Computed values

Q: What does DFT (r2SCAN) give for lithium protactinium selenide (LiPa5Se8) (I-4)?
A: The magnetic moment is 0.71 μB/atom.

Task: estimate the HISS result for scandium manganese germanide (ScMnGe) (P4/nmm).
Answer: magnetic moment 1.29 μB/atom

Q: What does DFT (r2SCAN) give for Co6NiPt intermetallic (C2/m)?
A: The magnetic moment is 1.55 μB/atom.

Q: What does hybrid DFT (HSE06) give for β-Ge3N4 (P63/m)?
A: The magnetic moment is 0.00 μB/atom.

Task: estimate the DFT (r2SCAN) result for Mn2Ga3 intermetallic (P4/m).
Answer: magnetic moment 0.00 μB/atom

Task: estimate the r2SCAN+rVV10 result for CuRhP2O7 (P21).
Answer: magnetic moment 0.00 μB/atom

Task: estimate the r2SCAN+U result for Cu2Fe3Sn(PO4)6 (P1).
Answer: magnetic moment 0.06 μB/atom

Q: What does r2SCAN+rVV10 give for Ta2V3Ru intermetallic (R-3m)?
A: The magnetic moment is 0.00 μB/atom.